Computed values

crystal & space group & system & functional & remark & result \\
\hline
sulvanite-type Cu$_3$VTe$_4$ & - & (211) slab & r2SCAN+rVV10 & may be polar & surface formation energy 0.7 J m⁻² \\
CdAl4As4Se & R3m & holes & r2SCAN+SOC & - & 600 K Seebeck coefficient when doped to 1e+18 carriers per cubic centimeter 579 μV/K; 600 K Seebeck coefficient when doped to 1e+19 carriers per cubic centimeter 384 μV/K; 600 K Seebeck coefficient when doped to 1e+20 carriers per cubic centimeter 210 μV/K; 600 K Seebeck coefficient when doped to 1e+21 carriers per cubic centimeter 97 μV/K \\
Sc2Cu2In & P42/mnm & - & DFT-r2SCAN & - & width of the hyperbolic region 0.00 eV; mean imaginary part of the interband dielectric function from 800 to 2500 nm 36 \\
HfRuRh$_2$B & P4/mmm & - & HSE12+SOC & - & theoretical band gap 0.0 eV \\
chalcopyrite CuBSe2 & I-42d & - & r2SCAN+SOC & - & intrinsic thermopower at 900 K -310 μV/K \\
NbCrB$_2$ & Amm2 & - & DFT-r2SCAN & - & total magnetic moment per atom 0.0 Bohr magnetons per atom \\
HgGa$_4$P$_4$Se & R3m & - & DFT-r2SCAN & - & enthalpy of formation -0.4 eV per atom \\
Ag6ZnGa & P4/mmm & neutral H interstitial, 32-atom cell, from the pure elements & r2SCAN+D4 & - & formation energy E$_f$ 0.7 eV \\
Na3SbCo2O6 & C2/m & (010) surface, 9.1 Å film & DFT-r2SCAN & - & largest single-site spin moment (m$_{max}$) 2.634 μ_B \\
amorphous Ge47S32Se21 & - & - & r2SCAN+rVV10 & a learned potential made the glass; this method failed its lab check; its conductivities tend to be low & κ$_{AF}$ at 600 K 0.218 W/(m·K) \\
Ti$_2$RhGa$_3$ & P6$_3$/mmc & - & DFT-r2SCAN & - & enthalpy of formation -0.6 eV per atom \\
Pt$_9$CuAl$_2$ & P4/mmm & - & DFT-r2SCAN & - & mean Bader atomic volume of platinum 17.3 Å3; mean Bader atomic volume of copper 10.1 Å3; mean Bader atomic volume of aluminum 5.0 Å3 \\
LiCa$_2$AcSe$_4$ & P2/m & - & r2SCAN+rVV10 & - & principal EFG component V$_{zz}$ at the Li site 0.023 ×10²¹ V/m²; EFG asymmetry parameter η at the Li site 0.09; magnitude of the Li quadrupole coupling constant 0.022 MHz; frequency of the uppermost Li NQR line 0.011 MHz; principal EFG component V$_{zz}$ at the Ac site -10.9 ×10²¹ V/m²; EFG asymmetry parameter η at the Ac site 0.21 \\
Y$_2$PtGa & P4/mmm & - & DFT-r2SCAN & - & principal EFG component V$_{zz}$ at the Y site 3.96 ×10²¹ V/m²; EFG asymmetry parameter η at the Y site 0.64; principal EFG component V$_{zz}$ at the Ga site -1.60 ×10²¹ V/m²; EFG asymmetry parameter η at the Ga site 0.00; magnitude of the Ga quadrupole coupling constant 6.60 MHz; frequency of the uppermost Ga NQR line 3.30 MHz \\
Mg$_2$Ni$_3$Rh & P6$_3$/mmc & - & DFT-r2SCAN & - & on-site magnetic moment m_Ni 0.47 μ_B; on-site magnetic moment m_Rh 0.31 μ_B \\
AgMnSnS4 (silver manganese tin sulfide) & Imma & T = 600 K & DFT-r2SCAN & - & frequency at 50% cumulative lattice thermal conductivity 35 cm^-1; frequency at 90% cumulative lattice thermal conductivity 161 cm^-1 \\
NiSnO$_3$ & R$\bar{3}$ & - & r2SCAN+U & - & B/G 2.21; speed of sound (longitudinal) 6.61 km/s; sound velocity v$_T$ (shear mode) 3.51 km/s; average sound velocity 3.93 km/s; Debye temperature T$_D$ 523 K; lower limit of lattice thermal conductivity 1.5 W/(m·K) \\
TiPo3O8 & Ia-3 & - & HSEsol & - & ε$_{inf}$ 5.89; lowest Γ-point optical vibrational wavenumber 60 cm^-1; maximum zone-center phonon frequency with LO-TO splitting 799 cm^-1 \\
TaWSi4 & P4/mmm & (110) surface, 4.6 Å film & DFT-HSE06 & - & work function Φ 4.5 eV \\
orthorhombic Cu$_2$MgSiS$_4$ (010)/orthorhombic InBr (010) junction & - & - & r2SCAN+rVV10 with HSE06 band edges & - & valence band offset E$_v$(Cu$_2$MgSiS$_4$) − E$_v$(InBr) -1.24 eV; conduction band offset E$_c$(Cu$_2$MgSiS$_4$) − E$_c$(InBr) 0.56 eV \\
Ti$_2$V$_3$C$_5$ & R$\bar{3}$m & - & DFT-r2SCAN & - & electrical resistivity of a square nanowire 8 nm wide at 300 K (r2SCAN) 80.7 uOhm cm \\
TiAuSn & P6$_3$mc & - & DFT-r2SCAN & - & worst-axis ρ$_{0λ}$ 89.6 ×10⁻¹⁶ Ω m² \\
Sc$_5$FeTe$_6$ & P$\bar{3}$1m & - & DFT-HSE06 & - & theoretical band gap 0.0 eV \\
rhombohedral MgPSe$_3$ (0001)/rhombohedral LaAlO$_3$ (0001) interface & - & - & r2SCAN+rVV10 & - & interfacial work of separation 0.30 J m⁻²; shortest distance across the interface 3.13 angstrom; interfacial dipole energy 0.01 eV \\
Rb$_3$K$_2$LiSb$_2$ & R$\bar{3}$m & - & DFT-HSE06 & - & volume 40 Å³/atom \\
Tl3Mn2SnBr9 & P-3m1 & - & r2SCAN+U+rVV10 & - & volume 32 Å³/atom \\
NaNpI6 & R-3 & - & r2SCAN+rVV10 & - & electron band mass 3.60 m0 \\
Zr$_6$CuAl & I4/mmm & - & DFT-r2SCAN & - & CIELAB lightness L* 79; redness (a*) 4; CIELAB b* 3; C*$_{ab}$ 5 \\
Ti$_4$Si$_3$Pt & Cmmm & - & r2SCAN+SOC & - & volume 14 Å³/atom \\
orthorhombic CaTiO$_3$ & Pnma & - & DFT-r2SCAN & - & implicit (volume expansion) part of the temperature derivative of the energy gap at 300 K -0.11 meV/K; ΔE$_g$ from zero-point lattice expansion -21 meV; band gap shift at 300 K due to zero-point and thermal lattice expansion -42 meV \\
Sc$_2$RuPt & P4/mmm & +2% equibiaxial strain in (100) & SOGGA & - & frequency of the lowest Γ-point optical mode (negative values denote imaginary frequencies) 123.0 cm^-1 \\
C12H28N4O2P2 & P-1 & - & r2SCAN+rVV10 shifted to the HSE06 gap & - & n$_∞$ 1.64; ε$_{inf}$ 2.68; index of refraction n for 589 nm light 1.66; optical birefringence (λ → ∞) 0.130; Δn at 589 nm 0.156; Abbe no. 35 \\